According to r²SCAN+U, VFeZnO4 (space group C2/m, no. 12) has an electron DOS effective mass of 1.4 m0, an effective conduction band density of states (300 K) of 4e+19 cm^-3, a splitting between the lowest CB and the next like-spin CB of 0.21 eV, an exchange splitting between the conduction band minima of the two spin channels of 1.42 eV, an effective hole mass of 2.4 m0 and an effective hole mass for density of states calculations of 2.1 m0.

At the r²SCAN+rVV10 level, PtCs2Br2F4 (space group I4/mmm, no. 139) shows an electron DOS effective mass of 1.2 m0, an effective conduction band density of states (300 K) of 3.2e+19 cm^-3, an energy distance from the lowest conduction band to the next of 1.33 eV, an effective hole mass of 2.2 m0, an effective hole mass for density of states calculations of 3.6 m0 and an effective density of states in the valence band at room temperature of 1.7e+20 cm^-3.

According to r2SCAN, GdNaOSe (space group I-4m2, no. 119) has an electron DOS effective mass of 1.7 m0, an effective conduction band density of states (300 K) of 5.3e+19 cm^-3, a splitting between the lowest CB and the next like-spin CB of 0.34 eV, an effective hole mass of 0.95 m0, an effective hole mass for density of states calculations of 3.1 m0 and an effective density of states in the valence band at room temperature of 1.4e+20 cm^-3.

According to r²SCAN+rVV10, KAuCl2 (space group R-3m) has an electron DOS effective mass of 0.77 m0, an effective conduction band density of states (300 K) of 1.7e+19 cm^-3, an energy distance from the lowest conduction band to the next of 2.87 eV, an effective hole mass of 3.9 m0, an effective hole mass for density of states calculations of 7.4 m0 and an effective density of states in the valence band at room temperature of 5.1e+20 cm^-3.

According to r2SCAN, HfHgGeO5 (space group C2/c, no. 15) has an electron DOS effective mass of 0.47 m0, an effective conduction band density of states (300 K) of 8.1e+18 cm^-3, an energy distance from the lowest conduction band to the next of 2.00 eV, an effective hole mass of 3.7 m0, an effective hole mass for density of states calculations of 8.2 m0 and an effective density of states in the valence band at room temperature of 5.9e+20 cm^-3.

According to r²SCAN+rVV10, PuTl5Te4 (space group C2/m, no. 12) has an electron DOS effective mass of 0.84 m0, an effective conduction band density of states (300 K) of 1.9e+19 cm^-3, a splitting between the lowest CB and the next like-spin CB of 0.29 eV, an effective hole mass of 2.8 m0, an effective hole mass for density of states calculations of 3.2 m0 and an effective density of states in the valence band at room temperature of 1.4e+20 cm^-3.

According to r²SCAN+rVV10, MgCaTl2Cl6 (space group C2/m, no. 12) has an electron DOS effective mass of 0.52 m0, an effective conduction band density of states (300 K) of 9.3e+18 cm^-3, an energy distance from the lowest conduction band to the next of 1.13 eV, an effective hole mass of 2.6 m0, an effective hole mass for density of states calculations of 6.3 m0 and an effective density of states in the valence band at room temperature of 4e+20 cm^-3.

At the r²SCAN+rVV10 level, CsRbPdH2 (space group R3m) shows an electron DOS effective mass of 2.7 m0, an effective conduction band density of states (300 K) of 1.1e+20 cm^-3, an energy distance from the lowest conduction band to the next of 1.47 eV, an effective hole mass of 3.9 m0, an effective hole mass for density of states calculations of 12 m0 and an effective density of states in the valence band at room temperature of 1e+21 cm^-3.

According to r2SCAN, Sr2TeO5 (space group Cmcm, no. 63) has an electron DOS effective mass of 0.60 m0, an effective conduction band density of states (300 K) of 1.2e+19 cm^-3, an energy distance from the lowest conduction band to the next of 0.66 eV, an effective hole mass of 6.0 m0, an effective hole mass for density of states calculations of 12 m0 and an effective density of states in the valence band at room temperature of 9.9e+20 cm^-3.

According to r²SCAN+U, Cr4O9P2 (space group P2_1/c, no. 14) has an electron DOS effective mass of 18 m0, an effective conduction band density of states (300 K) of 1.8e+21 cm^-3, a splitting between the lowest CB and the next like-spin CB of 0.00 eV, an effective hole mass of 44 m0, an effective hole mass for density of states calculations of 14 m0 and an effective density of states in the valence band at room temperature of 1.3e+21 cm^-3.

According to r²SCAN+U, Co3Ca2O8 (space group P-1, no. 2) has an electron DOS effective mass of 14 m0, an effective conduction band density of states (300 K) of 1.3e+21 cm^-3, a splitting between the lowest CB and the next like-spin CB of 0.15 eV, an exchange splitting between the conduction band minima of the two spin channels of 0.08 eV, an effective hole mass of 3.8 m0 and an effective hole mass for density of states calculations of 2.7 m0.

According to r²SCAN+rVV10, C6H8N2S4 (space group P2_1/c, no. 14) has an electron DOS effective mass of 1.8 m0, an effective conduction band density of states (300 K) of 6e+19 cm^-3, an energy distance from the lowest conduction band to the next of 0.11 eV, an effective hole mass of 4.4 m0, an effective hole mass for density of states calculations of 9.2 m0 and an effective density of states in the valence band at room temperature of 7e+20 cm^-3.

At the r2SCAN level, BaCa2V2O8 (space group R-3m) shows an electron DOS effective mass of 5.6 m0, an effective conduction band density of states (300 K) of 3.3e+20 cm^-3, an energy distance from the lowest conduction band to the next of 0.22 eV, an effective hole mass of 3.2 m0, an effective hole mass for density of states calculations of 6.0 m0 and an effective density of states in the valence band at room temperature of 3.7e+20 cm^-3.

According to r2SCAN, K3PtHS2O6Cl2 (space group Cmc21) has an electron DOS effective mass of 1.4 m0, an effective conduction band density of states (300 K) of 4.1e+19 cm^-3, an energy distance from the lowest conduction band to the next of 0.26 eV, an effective hole mass of 21 m0, an effective hole mass for density of states calculations of 11 m0 and an effective density of states in the valence band at room temperature of 9.6e+20 cm^-3.

At the r²SCAN+rVV10 level, B1 lead(II) telluride shows an electron DOS effective mass of 0.48 m0, an effective conduction band density of states (300 K) of 8.4e+18 cm^-3, an energy distance from the lowest conduction band to the next of 0.35 eV, an effective hole mass of 0.14 m0, an effective hole mass for density of states calculations of 0.45 m0 and an effective density of states in the valence band at room temperature of 7.6e+18 cm^-3. When it is measured, the hole mass is 0.2 m_e (rock salt).

According to r²SCAN+U+rVV10, MoNaFr2Cl6 (space group Fm-3m, no. 225) has an electron DOS effective mass of 1.1 m0, an effective conduction band density of states (300 K) of 3.1e+19 cm^-3, a splitting between the lowest CB and the next like-spin CB of 0.23 eV, an effective hole mass of 3.3 m0, an effective hole mass for density of states calculations of 4.1 m0 and an effective density of states in the valence band at room temperature of 2.1e+20 cm^-3.